Calculated properties

Task: estimate the r2SCAN+rVV10 result for Pt(100) deposited on TiNiSn(100) (remark: this method failed a lab check: work of separation).
Answer: work of separation per unit area 4.31 J/m²

Q: What does r2SCAN+rVV10 give for Sc5Si3(10-10) deposited on WC(10-11)?
A: The work of separation per unit area is 3.89 J/m², the minimum interfacial distance is 2.39 angstrom and the Φ(Sc5Si3) − Φ(WC) is -1.18 eV.

Task: estimate the r2SCAN+rVV10 result for TiGe2(111) deposited on ZrSi2(021).
Answer: work of separation per unit area 1.94 J/m², minimum interfacial distance 2.33 angstrom and Φ(TiGe2) − Φ(ZrSi2) -0.438 eV

Task: estimate the r2SCAN+rVV10 result for CoSi2(111) deposited on Pt3Ge(101).
Answer: work of separation per unit area 3.33 J/m², minimum interfacial distance 2.33 angstrom and Φ(CoSi2) − Φ(Pt3Ge) -0.22 eV

Task: estimate the r2SCAN+rVV10 result for TaN(11-20) (P-6m2) deposited on HfS3(001) (remark: this method failed a lab check: work of separation).
Answer: work of separation per unit area 1.93 J/m²

Q: What does r2SCAN+rVV10 give for SrSe(100) deposited on InGaSb2(100) [zincblende (110)], lattice match 2?
A: The work of separation per unit area is 0.452 J/m², the minimum interfacial distance is 2.82 angstrom and the interfacial dipole is -1.05 eV.

Task: estimate the r2SCAN+rVV10 result for I-42m Ag2BaGeS4(100) on Pnma YF3(101).
Answer: work of separation per unit area 0.56 J/m², minimum interfacial distance 2.55 angstrom and interfacial dipole 0.33 eV

Task: estimate the r2SCAN+rVV10 result for ZrC(100) deposited on Si2CN4(100) (remark: this method failed a lab check: work of separation).
Answer: work of separation per unit area 1.95 J/m²

Q: What does r2SCAN+rVV10 give for CuScS2(11-20) deposited on BaSnO3(110)?
A: The work of separation per unit area is 1.45 J/m², the minimum interfacial distance is 1.99 angstrom and the interfacial dipole is 0.500 eV.

Q: What does r2SCAN+rVV10 give for the Pt(111)/BaF2(110) interface (remark: this method failed a lab check: a work of adhesion's change between two substrates)?
A: The interface separation energy is 0.48 J/m², the work of adhesion (limited to the metal's work of cohesion) is 0.48 J/m² and the equilibrium wetting angle θ_eq is 140 deg.

Task: estimate the r2SCAN+rVV10 result for the K(110)/Ti-terminated Ti5Si3(0001) interface.
Answer: interface separation energy 0.75 J/m², work of adhesion (limited to the metal's work of cohesion) 0.26 J/m², equilibrium wetting angle θ_eq 0 deg and interface spacing 2.33 angstrom

Q: What does r2SCAN+rVV10 give for TiSi2(001) (Cmcm) deposited on Ta2GaC(0001)?
A: The work of separation per unit area is 4.60 J/m², the minimum interfacial distance is 2.57 angstrom and the Φ(TiSi2) − Φ(Ta2GaC) is -0.56 eV.

Q: What does r2SCAN+rVV10 give for Pm(0001) deposited on BeO(11-20) (remark: this method failed a lab check: work of separation)?
A: The work of separation per unit area is 1.13 J/m².

Q: What does r2SCAN+rVV10 give for ZrCl2(0001) deposited on CuInSe2(101)?
A: The work of separation per unit area is 0.189 J/m², the minimum interfacial distance is 3.38 angstrom and the interfacial dipole is -0.185 eV.

Q: What does r2SCAN+rVV10 give for CrB(010) deposited on Pr2O2S(0001), lattice match 3 (remark: this method failed a lab check: work of separation)?
A: The work of separation per unit area is 1.98 J/m².

Task: estimate the r2SCAN+rVV10 result for Ti(10-11) deposited on CdSiAs2(110) (remark: this method failed a lab check: work of separation).
Answer: work of separation per unit area 3.16 J/m²